| formula | space group | functional | result |
|---|---|---|---|
| TiTaMn2 | Fm-3m, No. 225 | r2SCAN | imaginary part of the interband dielectric function at 0.5 eV 29; imaginary part of the interband dielectric function at 0.75 eV 26; imaginary part of the interband dielectric function at 1 eV 10; imaginary part of the interband dielectric function at 1.25 eV 12; imaginary part of the interband dielectric function at 1.5 eV 17; imaginary part of the interband dielectric function at 2 eV 25 |
| MnCoRhZn | F-43m, No. 216 | r2SCAN | imaginary part of the interband dielectric function at 3 eV 18; imaginary part of the interband dielectric function at 5 eV 7.0 |